Calculated properties

formula  symmetry  system  functional  remark  result
Ca₂Pd₃Sn₂  #160  119Sn Mössbauer effect  r²SCAN  -  average Mössbauer isomer shift (IS) referenced to CaSnO₃ or SnO₂ 1.85 mm/s
AgI  F-43m  holes  r2SCAN+SOC  -  thermoelectric power (TEP) at 900 K with doping of 1e+18 per cubic centimetre 663 μV K⁻¹; thermoelectric power (TEP) at 900 K with doping of 1e+19 per cubic centimetre 466 μV K⁻¹; thermoelectric power (TEP) at 900 K with doping of 1e+20 per cubic centimetre 272 μV K⁻¹; thermoelectric power (TEP) at 900 K with doping of 1e+21 per cubic centimetre 114 μV K⁻¹
LiBeP  #186  (101̄0) surface  r2SCAN+rVV10  -  surface energy 0.83 J/m2
SrAl  #63  -  GGA-PBEsol  without LO-TO splitting  highest Γ-point phonon frequency 309 cm^-1
RuAs4  P-1  -  HSE  -  calculated band gap 1.19 eV
BaPd₂SnAs  #129  -  r²SCAN  -  barium 5d density of states at the Fermi energy per eV per barium atom 0.45; palladium 4d density of states at the Fermi energy per eV per palladium atom 0.36; tin 5s density of states at the Fermi energy per eV per tin atom 0.069; tin 5p density of states at the Fermi energy per eV per tin atom 0.40; arsenic 4s density of states at the Fermi energy per eV per arsenic atom 0.032; arsenic 4p density of states at the Fermi energy per eV per arsenic atom 0.69
SbNi₈CuSn₂  #156  -  PET-OMat-S (machine-learned potential)  -  ΔH_f -0.10 eV per atom
GaTeCl  #58  Te antisite on the Cl site  DD-RSH-CAM  -  (+2/+1) level relative to the valence band maximum 0.40 eV; (+2/+1) level's depth below the conduction band minimum 3.20 eV; (+1/0) level relative to the valence band maximum 1.32 eV; (+1/0) level's depth below the conduction band minimum 2.28 eV; (0/-1) level relative to the valence band maximum 2.14 eV; (0/-1) level's depth below the conduction band minimum 1.45 eV
ZnPt(CN)₆  #225  -  r²SCAN  -  energy above the convex hull 391 meV atom⁻¹; E_coh per atom 5.53 eV per atom; crystallographic density D_x 2.34 g/cc; formation energy per atom including spin-orbit coupling 0.291 eV per atom
Na₃Ta₂NbN₆  #12  -  r²SCAN  -  Bader volume averaged over Na sites 7.9 Å³; Bader volume averaged over Ta sites 9.8 Å³; Bader volume averaged over Nb sites 9.8 Å³; Bader volume averaged over N sites 14.9 Å³
YAgSn  -  (10-10) film, about 8 Å thick, with Cd for the outermost Ag  GGA-PBEsol  -  density of states N(E) averaged over approximately E_F ± 0.2 eV 0.748 states/eV per atom
K₃Mo(PO₄)₂  #164  -  r2SCAN+U  -  energy above the convex hull 0.0 meV atom⁻¹; crystallographic density D_x 3.41 g/cc